Calculated properties

ordered CsEuP$_{0.5}$As$_{0.5}$ in No. 99 by MACE-MPA-0 (machine-learned potential) => cell volume (6 atoms) 231.0 Å³
Ti10Ga3Sb3 in P-62m by r2SCAN+rVV10 => cell volume V (Z = 1) 278.1 Å³
Cu$_{2}$HgBr$_{3}$I in No. 1 by DFT-HSE06 => unit cell volume 212.5 Å³, number of atoms in the cell 7
hexagonal Fe$_{3}$Sn by SevenNet-0 (machine-learned potential) => volume of the unit cell 111.1 Å³, number of atoms in the cell 8, volume per atom 13.88 Å³
InBAsSb in P3m1 by PET-MAD-S 1.6 (machine-learned potential) => unit cell volume 91.87 Å³, number of atoms in the cell 4, volume per atom 22.97 Å³
SrCu2O3 in Pmmn by PET-MAD-S 1.6 (machine-learned potential) => volume of the conventional unit cell (Z = 2) 158.2 Å³
HfRhIrSn in No. 216 by DFT-r2SCAN => conventional cell volume 271.8 Å³, number of formula units Z 4
U3TaC4 in P2/c by DFT-r2SCAN => conventional cell volume 225.9 Å³, number of atoms in the cell 16
Ba$_{4}$Rh$_{2}$AuZn in No. 187 by DFT-PBEsol => unit-cell volume 287.5 Å³, number of atoms in the cell 8, volume per atom 35.94 Å³
SrNiC in C2/m by DFT-r2SCAN => volume of the unit cell (24 atoms) 437.5 Å³, volume per atom 18.23 Å³
Ba$_{2}$Sr$_{2}$Sb$_{2}$O in No. 139 by DFT-r2SCAN => unit cell volume (Z = 2) 465.1 Å³
cubic antiperovskite Ba$_{3}$SnO by DFT-r2SCAN => volume of the unit cell (5 atoms) 163.7 Å³, volume per atom 32.74 Å³